Simulation summary

1. La3RhS2 (I4/mmm): HSE06 unit-cell volume (Z = 2) 309.9 Å³
2. Sc3SiSe (P21/m): PBEsol unit-cell volume 211.5 Å³, number of atoms in the cell 10
3. ScGe2SbSe5 (Cm): PET-OMat-S (machine-learned potential) unit-cell volume (Z = 2) 464.9 Å³, volume per atom 25.83 Å³
4. Zr3GeO8 (I-42m): r²SCAN unit-cell volume 264.0 Å³, number of formula units Z 2
5. ordered Cd0.75Zn0.25S (P-43m): PET-MAD-S 1.6 (machine-learned potential) unit-cell volume 190.1 Å³, number of atoms in the cell 8
6. Ga3BN2As2 (Cm): OFR2 unit-cell volume (Z = 2) 232.5 Å³, volume per atom 14.53 Å³
7. barium lanthanum iron oxide BaLaFe2O6 (Fm-3m): LDA unit-cell volume (Z = 4) 440.0 Å³
8. TaTiNb16 (C2/m): PBEsol unit-cell volume 626.8 Å³, number of formula units Z 2
9. SrRhTeO6 (P-31c): r²SCAN unit-cell volume 253.8 Å³, number of atoms in the cell 18, volume per atom 14.10 Å³
10. wurtzite MgO (P63mc): PBEsol unit-cell volume (4 atoms) 47.40 Å³, volume per atom 11.85 Å³
11. CsMgFeSeS2 (Cmcm): r2SCAN+rVV10 unit-cell volume 628.3 Å³, number of formula units Z 4
12. Zn3S2F2 (C2/c): r2SCAN+rVV10 unit-cell volume (28 atoms) 455.0 Å³